Crystal; Symmetry; Theory; Result
NaMnAlO3; #160; r2SCAN+U; "unit-cell volume (hexagonal axes) 186.8 Å³; number of atoms in the cell 18"
AgI; R3m; r2SCAN+D4; "unit-cell volume (hexagonal axes) 387.6 Å³; number of formula units Z 6"
AuCl; Ibam; r2SCAN+rVV10; "unit-cell volume 779.8 Å³; number of formula units Z 16"
C3H6Cl9N7OP6; #2; r2SCAN+rVV10; "unit-cell volume 1051 Å³; number of formula units Z 2; volume per atom 16.42 Å³"
HgZn2Te3; Imm2; Stillinger-Weber (force field); unit-cell volume (12 atoms) 360.7 Å³
copper; -; DFT-r2SCAN; unit-cell volume (4 atoms) 45.79 Å³
MgTiRhAl; #216; DFT-r2SCAN; unit-cell volume (16 atoms) 241.4 Å³
Ta2MnOs; #123; SOGGA; "unit-cell volume 58.92 Å³; number of atoms in the cell 4"
Sn2CuAu; P-3m1; PET-MAD-S 1.6 (machine-learned potential); "unit-cell volume 82.86 Å³; number of atoms in the cell 4"
RbKIn2Se4; #124; r2SCAN+rVV10; "unit-cell volume 461.3 Å³; number of formula units Z 2"
RhZr2N2; #139; DFT-r2SCAN; unit-cell volume (Z = 2) 126.2 Å³
LaTaAs; #129; optB88-vdW; "unit-cell volume (6 atoms) 139.8 Å³; volume per atom 23.30 Å³"
LiBaPuO3; P21/m; DFT-r2SCAN; "unit-cell volume 193.1 Å³; number of formula units Z 2"
PdAsS; #198; DFT-PBEsol; unit-cell volume (12 atoms) 208.1 Å³
TaGe; #65; DFT (LDA); unit-cell volume (4 atoms) 73.70 Å³
ScAl2N3; P3m1; revTPSS; unit-cell volume (6 atoms) 71.18 Å³
Pb5S2I6; #12; rev-vdW-DF2; "unit-cell volume 939.0 Å³; number of atoms in the cell 26"
Ti2P2O9; #14; DFT-PBEsol; "unit-cell volume 802.7 Å³; number of formula units Z 4"
Pa2ZnSi3; P-6m2; DFT-r2SCAN; "unit-cell volume 113.3 Å³; number of formula units Z 1; volume per atom 18.89 Å³"
LaPdGa2Al4; #123; DFT-r2SCAN; "unit-cell volume 150.8 Å³; number of atoms in the cell 8"
potassium dichloroargentate(I); #164; DFT-r2SCAN; "unit-cell volume 102.2 Å³; number of atoms in the cell 4"
Sn2HfGe3Si2O16; #25; DFT-PBEsol; "unit-cell volume (24 atoms) 242.0 Å³; volume per atom 10.08 Å³"
Au5Sn; R32; DFT-r2SCAN; unit-cell volume (hexagonal axes, 18 atoms) 331.0 Å³
AcCd2BiO6; #146; DFT-HSE06; "unit-cell volume (hexagonal axes) 457.5 Å³; number of formula units Z 3"